With GGA-PBEsol, we obtain for CaAgGa2Ge in I4mm, #107 a unit-cell volume (10 atoms) of 198.7 Å³.
Calculations on TaPtSe4 in P2/m, #10 with PBE+D3(BJ) yield a unit cell volume (6 atoms) of 130.0 Å³.
With r2SCAN+U, we obtain for Sr2HoCu2GaO7 in Ima2, #46 a unit cell volume (Z = 4) of 670.3 Å³.
Calculations on GaGe in P63/mmc, #194 with PET-MAD-S 1.6 (machine-learned potential) yield a unit cell volume of 78.13 Å³ and a number of formula units Z of 2.
With HSE06+D3(BJ), we obtain for GaNH2 in R3m, #160 a cell volume (hexagonal axes, Z = 3) of 119.8 Å³ and a volume per atom of 9.986 Å³.
Calculations on Mn2Zr2CGe2 in I4/mmm, #139 with r²SCAN yield a unit cell volume (Z = 2) of 218.2 Å³ and a volume per atom of 15.59 Å³.
Calculations on BaSnRhGe2 in Fmm2, #42 with BEEF-vdW yield a unit cell volume (20 atoms) of 478.2 Å³ and a volume per atom of 23.91 Å³.
With GGA-PBEsol, we obtain for Pd2Cu7Sn3 in P3m1, #156 a cell volume of 172.3 Å³ and a number of atoms in the cell of 12.